{"formula": "Hf2TiCoV4Ge4", "sg": "Amm2", "xc": "PBEsol", "remark": "doubtful: the cell and its end members may not have kept one structure", "excess enthalpy over a mechanical mixture of I4mm HfTiV2Ge2 and I4mm HfCoV2Ge2 [meV per atom]": 20.32}